Formula & Symmetry & Functional & Result \\
\hline
tetragonal SrTi₂ZrO₆ & P4/mmm & PBEsol & conventional cell volume (Z = 1) 114.0 Å³ \\
CsLaP4O12 & P21 & PBEsol & conventional cell volume 590.8 Å³; number of atoms in the cell 36; volume per atom 16.41 Å³ \\
cubic SrPdZn₄ & F4̄3m & MS0 & conventional cell volume 407.4 Å³; number of atoms in the cell 24; volume per atom 16.97 Å³ \\
Cs3KSc2In2O8 & C2/m & r²SCAN & conventional cell volume (32 atoms) 517.9 Å³ \\
trigonal Cd₈S₇Se & P3m1 & PBEsol & conventional cell volume 403.5 Å³; number of formula units Z 1; volume per atom 25.22 Å³ \\
CsBiCl6 & R-3m & BEEF-vdW & conventional cell volume (hexagonal axes, 24 atoms) 899.2 Å³ \\
rhombohedral CaAgSCl & R3̄m & r²SCAN+D3(BJ) & conventional cell volume (hexagonal axes) 548.2 Å³; number of atoms in the cell 24 \\
monoclinic PdNi₃Ge₄ & Pm & MACE-MPA-0 (machine-learned potential) & conventional cell volume 115.4 Å³; number of atoms in the cell 8; volume per atom 14.42 Å³ \\
InB3N4 & P-6m2 & PBE+D3(BJ) & conventional cell volume (8 atoms) 95.46 Å³ \\
orthorhombic copper germanate & - & PBE & conventional cell volume (Z = 2) 140.5 Å³ \\
monoclinic GaAlO₃ & C2/m & PET-OMat-S (machine-learned potential) & conventional cell volume (Z = 4) 208.2 Å³ \\
cubic cuprous oxide & Pn3̄m & HSE06 & conventional cell volume 78.47 Å³; number of formula units Z 2 \\